First-principles data

derived from the RPA on the spins' coupling (on r²SCAN+U's orbitals) run on Mg3NiO4 (Pm-3m) finished: RPA stabilisation of the most favourable antiparallel state with respect to the ferromagnet = 135 meV per magnetic atom